Crystal	Symmetry	Case	Method	Remark	Surface energy per unit area [J/m²]	experiment
PdAg2	Pnma	(001) surface, 9.1 Å film	SevenNet-l3i5 (machine-learned potential)	-	1.0	-
rhombohedral ScTiMn4	#160	(01-15) surface plane	r2SCAN	-	1.8	-
cubic MgSc2O4	#227	(111) surface plane, half a layer of Sc termination above Mg	r2SCAN	-	1.8	-
orthorhombic Ti3Sn2O10	#35	(010) surface plane	r2SCAN	-	0.8	-
hexagonal Bi3OTe3	#176	(21-31) surface plane	r2SCAN+rVV10	-	0.4	-
orthorhombic ZnGeO3	#62	(110) surface plane	r2SCAN	-	1.2	-
tetragonal Au3Ag5	#119	(100) surface plane, 10.2 Å thick	r2SCAN	-	1.0	-
Ni2FeSbO6	R3	(10-14) surface	r2SCAN+U	may be polar	1.5	-
orthorhombic ZrSi2	#63	(100) surface plane, 9.2 Å thick	r2SCAN	-	2.0	-
orthorhombic TiO2	#60	(112) surface plane	r2SCAN	-	1.0	TiO2 (rutile, P42/mnm): mean surface energy = 2.2 J/m² (calorimetry)
tetragonal Fe3Ni2	#123	(105) surface plane	r2SCAN	-	2.4	-
tetragonal Co3PtGa4	#123	(301) surface plane	r2SCAN	-	1.4	-
K2NiF6	Fm-3m	(110) surface, 8.6 Å film	PBEsol+U	-	0.3	-
Heusler Ni2NbAl	-	(111) surface plane, half a layer of Al termination above Ni	r2SCAN	-	2.2	-
hexagonal Sc3InN2	#194	(10-11) surface plane	r2SCAN	-	1.5	-
rhombohedral Lu3YC3	#161	(11-20) surface plane	r2SCAN	-	2.0	-
pyroxmangite (MnSiO3)	P-1	(01-1) surface	r2SCAN+U	-	0.7	-
orthorhombic MgCd3S4	#31	(110) surface plane	r2SCAN	-	0.5	-
monoclinic Y2CS	#12	(11-2) surface plane	r2SCAN	-	0.8	-
rhombohedral Li3CuF6	#148	(21-34) surface plane	r2SCAN+U+rVV10	-	0.8	-
Pb3SbTe2	P-3m1	(01-13) surface	r2SCAN+rVV10	-	0.4	-
Ta2MnFe3	P63/mmc	(20-23) surface	r2SCAN	-	3.0	-
monoclinic Sr4RhPt	#15	(001) surface plane, 8.3 Å thick	SevenNet-l3i5 (machine-learned potential)	-	0.3	-
trigonal LiGa3SnP4	#156	(10-10) surface plane	r2SCAN+rVV10	may be polar	1.1	-
HAsO3	P-1	(10-2) surface	r2SCAN+rVV10	perhaps lowered by a distortion	0.3	-
cubic MnCu2Ag	#225	(211) surface plane	r2SCAN	-	1.4	-
hexagonal HfZr2	#191	(11-20) surface plane, 9.9 Å thick	HSE06	doubtful: it includes the strain energy of another functional's geometry	2.0	-
delta′-LiAl3	Pm-3m	(111) surface, ending in LiAl3 over LiAl3	r2SCAN	-	0.8	-
tetragonal Zr4TaAl3	#140	(411) surface plane	r2SCAN	-	1.9	-
Sc4Pt4Sb3Te	P-43m	(210) surface	r2SCAN	-	1.1	-
TiSnF6	Cc	(101) surface	r2SCAN	-	0.3	-
orthorhombic YAu3	#59	(101) surface plane	r2SCAN	-	1.0	-